Calculated properties

compound  symmetry  method  result
DyPdAs  Pnma  DFT (r2SCAN)  unit cell volume (Z = 4) 229.0 Å³; volume per atom 19.08 Å³
CrTiF6  P-1  r2SCAN+U  unit cell volume (8 atoms) 100.1 Å³
HgZnSe2  P3m1  DFT (r2SCAN)  unit cell volume 519.9 Å³; number of atoms in the cell 20
Sc2Li  P21/m  DFT (r2SCAN)  unit cell volume 135.8 Å³; number of formula units Z 2
LiCaBi  Pnma  DFT (PBE)  unit cell volume (Z = 4) 316.7 Å³
ZnZr(PO4)2  I-4m2  PBE0  unit cell volume (Z = 2) 251.0 Å³
Ag2CdSnSe4  Fmm2  PET-OMat-S (machine-learned potential)  unit cell volume (32 atoms) 925.8 Å³; volume per atom 28.93 Å³
Cs2Ag2TiS4  P42/mcm  HSEsol  unit cell volume (Z = 2) 486.4 Å³; volume per atom 27.02 Å³
Cs2SnCl4I2  I4/mmm  DFT-LDA  unit cell volume (18 atoms) 580.4 Å³; volume per atom 32.24 Å³
Sr2Rh4BiAs3  P-4m2  DFT (r2SCAN)  unit cell volume (Z = 1) 200.0 Å³
rutile-type tantalum(IV) oxide  -  PET-OMat-S (machine-learned potential)  unit cell volume 71.66 Å³; number of atoms in the cell 6; volume per atom 11.94 Å³
Ag2CoSn  P4/nmm  DFT (PBEsol)  unit cell volume (8 atoms) 127.9 Å³